Within r²SCAN+D3(BJ), double perovskite MgLa2IrO6 (remark: other calculations of this phase find no net moment) is found to have a net magnetic moment of 1.00 μB/formula unit. MgCdVO4 (Cm) was studied in optB86b-vdW+U (remark: another spin order may be lower), where its net moment per formula unit equals 1.00 μB.